Computed values

| formula | symmetry | case | theory | rate at which polar phonons scatter electrons in the pure crystal at 900 K [per ps] | Seebeck coefficient with 10¹⁹ electrons per cm³ at 900 K by AMSET [μV/K] |
|---|---|---|---|---|---|
| ordered W0.875Mo0.125Te2 | No. 187 | temperature: 900, bands: hse06, carriers: electrons, doping: 19 | AMSET without the carriers' screening of phonons (r²SCAN's bands fitted to HSE06's, with spin-orbit coupling) | 18.9 | -546 |